First-principles data

r2SCAN run on Pd5Au2Sn (I4/mmm) finished: unit cell volume = 257.3 Å³, number of formula units Z = 2
vdW-DF3-opt1 run on Si3Sn (No. 221) finished: unit cell volume = 73.85 Å³, number of formula units Z = 1
r2SCAN run on CsYS2 (No. 194) finished: unit cell volume = 232.7 Å³, number of atoms in the cell = 8
PBE run on CaPbTi2O5Te (No. 38) finished: unit cell volume = 352.3 Å³, number of formula units Z = 2
PBE+D3(BJ) run on ReSTe (No. 186) finished: unit cell volume (Z = 2) = 119.0 Å³, volume per atom = 19.84 Å³
PBEsol run on Sc4GeSe2S (No. 10) finished: unit cell volume (8 atoms) = 153.6 Å³
PBEsol run on ScZr3N (No. 63) finished: unit cell volume = 373.8 Å³, number of formula units Z = 4
r2SCAN run on ordered Hf0.25Zr0.5Ti0.25O2 (No. 10) finished: unit cell volume = 146.0 Å³, number of atoms in the cell = 12, volume per atom = 12.16 Å³
PBEsol run on NiPtAl2 (No. 123) finished: unit cell volume = 52.58 Å³, number of formula units Z = 1, volume per atom = 13.15 Å³
PET-MAD-S 1.6 (machine-learned potential) run on Ba2AuN (No. 160) finished: unit cell volume (hexagonal axes) = 335.5 Å³, number of atoms in the cell = 12
r2SCAN+rVV10 run on NH4In2I3 (No. 35) finished: unit cell volume = 451.0 Å³, number of atoms in the cell = 20
vdW-DF-cx run on sodium lutetium sulfide (NaLuS2) (No. 166) finished: unit cell volume (hexagonal axes) = 256.6 Å³, number of atoms in the cell = 12
r2SCAN run on Ag2CdGeS4 (No. 82) finished: unit cell volume = 369.0 Å³, number of atoms in the cell = 16, volume per atom = 23.06 Å³
r2SCAN run on TiWB2 (No. 109) finished: unit cell volume (16 atoms) = 163.8 Å³
GFN1-xTB (tight binding) run on CoNi2Si6 (No. 71) finished: unit cell volume (Z = 2) = 259.1 Å³, volume per atom = 14.39 Å³
SevenNet-0+D3(BJ) (machine-learned potential) run on TaNbO5 (No. 1) finished: unit cell volume = 276.9 Å³, number of formula units Z = 3
HSE06 run on Nb2TaTiSi2 (No. 71) finished: unit cell volume = 192.3 Å³, number of atoms in the cell = 12, volume per atom = 16.03 Å³
PBEsol run on ordered AlAs0.875Sb0.125 (No. 25) finished: unit cell volume (16 atoms) = 378.7 Å³
MACE-MPA-0 (machine-learned potential) run on In2AlP2As (No. 119) finished: unit cell volume = 303.8 Å³, number of atoms in the cell = 12, volume per atom = 25.32 Å³
HSE06 run on SiAs12O20 (No. 82) finished: unit cell volume (66 atoms) = 1242 Å³, volume per atom = 18.82 Å³
rev-vdW-DF2 run on CuSnO2 (Pmm2) finished: unit cell volume (16 atoms) = 257.9 Å³
rev-vdW-DF2 run on calcium hydride iodide (CaHI) (No. 129) finished: unit cell volume = 139.4 Å³, number of atoms in the cell = 6, volume per atom = 23.24 Å³
r2SCAN+U run on CoMn2O5 (Pm) finished: unit cell volume (64 atoms) = 637.4 Å³, volume per atom = 9.960 Å³
r2SCAN+U+rVV10 run on vanadium tribromide (VBr3) (No. 15) finished: unit cell volume = 452.6 Å³, number of formula units Z = 4